DFT results

r²SCAN+rVV10 predicts that the (111) surface of PbO2 in Fm-3m has a vacuum work function of 7.19 eV.
r2SCAN gives a C15 GdRh2(100) slab (top layer Gd, then 2 Rh) a vacuum work function of 3.07 eV.
r2SCAN predicts that a MoCr2MnAl2(001) slab in P4mm (top layer Al, then Mo) has a vacuum work function of 3.21 eV.
HSE12 predicts that the (10-10) surface of MgFe2 in P63/mmc (4.1 Å film) has a vacuum work function of 3.62 eV.